{"formula": "tetragonal ordered Mg0.5Cd0.5Te", "sg": "I-42d", "xc": "WC", "conventional cell volume (16 atoms) [Å³]": 546.5}
{"formula": "tetragonal Ba2SeO5", "sg": "I4mm", "xc": "r2SCAN", "conventional cell volume [Å³]": 274.4, "number of formula units Z": 2}
{"formula": "rhombohedral AlOsLaCa", "sg": "R3m", "xc": "r2SCAN", "volume of the unit cell (hexagonal axes) [Å³]": 358.4, "number of formula units Z": 3}
{"formula": "Cd2Zn3S4Se", "sg": "I-4m2", "xc": "Stillinger-Weber (force field)", "volume of the unit cell [Å³]": 447.9, "number of formula units Z": 2}
{"formula": "trigonal FeNaO6Cl", "sg": "P312", "xc": "AM05", "unit cell volume [Å³]": 102.0, "number of formula units Z": 1}
{"formula": "cubic SnSr3Te4", "sg": "Pm-3m", "xc": "PET-OMAD-S (machine-learned potential)", "unit cell volume [Å³]": 278.4, "number of atoms in the cell": 8}
{"formula": "CoBi3", "sg": "P-3", "xc": "r2SCAN+rVV10", "conventional cell volume [Å³]": 701.0, "number of formula units Z": 6}
{"formula": "tetragonal ZrPbO3", "sg": "P4mm", "xc": "PET-MAD-S 1.6 (machine-learned potential)", "cell volume (5 atoms) [Å³]": 72.98}
{"formula": "monoclinic TiSiN2O", "sg": "Cc", "xc": "MACE-MPA-0 (machine-learned potential)", "cell volume [Å³]": 287.4, "number of formula units Z": 4}
{"formula": "rhombohedral Ca3TeO6", "sg": "R-3", "xc": "HSE06", "cell volume (hexagonal axes, Z = 6) [Å³]": 844.2}
{"formula": "tetragonal Hg4Ca", "sg": "I4/m", "xc": "r2SCAN+rVV10", "unit cell volume (10 atoms) [Å³]": 239.5}
{"formula": "wurtzite CdSe", "sg": "P63mc", "xc": "HSE06+D3", "volume of the unit cell [Å³]": 111.0, "number of atoms in the cell": 4}
{"formula": "monoclinic SnI4", "sg": "P2/c", "xc": "r2SCAN+rVV10", "unit cell volume [Å³]": 401.3, "number of atoms in the cell": 10}
{"formula": "orthorhombic Sn5GeSi4", "sg": "Imm2", "xc": "LDA", "volume of the unit cell [Å³]": 530.8, "number of formula units Z": 2}
{"formula": "tetragonal HfGeO4", "sg": "P-421m", "xc": "r2SCAN", "unit cell volume (12 atoms) [Å³]": 130.2, "volume per atom [Å³]": 10.85}
{"formula": "hexagonal CuSrSi", "sg": "P63/mmc", "xc": "r2SCAN", "unit cell volume (6 atoms) [Å³]": 135.8}
{"formula": "monoclinic AuAgBa2AsP", "sg": "Cm", "xc": "PBEsol", "remark": "doubtful: it relaxed to a cell whose proportions differ from the given one's by over 8%", "unit-cell volume [Å³]": 618.2, "number of formula units Z": 4}
{"formula": "Li6Mg2CdSi3Te12", "sg": "I-4", "xc": "r2SCAN", "unit cell volume (Z = 2) [Å³]": 1487, "volume per atom [Å³]": 30.97}
{"formula": "Ca2In2O5", "sg": "Ima2", "xc": "MACE-MPA-0+D3(BJ) (machine-learned potential)", "volume of the conventional unit cell [Å³]": 516.9, "number of atoms in the cell": 36}
{"formula": "cubic K", "sg": "Im-3m", "xc": "vdW-DF2", "cell volume (2 atoms) [Å³]": 138.4}
{"formula": "VNbCo6", "sg": "P-6m2", "xc": "r2SCAN", "volume of the unit cell (Z = 1) [Å³]": 88.91, "volume per atom [Å³]": 11.11}
{"formula": "tetragonal Rb2CF6", "sg": "I-42m", "xc": "r2SCAN", "unit-cell volume (18 atoms) [Å³]": 320.6, "volume per atom [Å³]": 17.81}
{"formula": "orthorhombic FeV11", "sg": "Immm", "xc": "PBEsol", "cell volume V (Z = 2) [Å³]": 302.3}
{"formula": "fcc La", "xc": "PBEsol", "unit cell volume [Å³]": 136.7, "number of atoms in the cell": 4}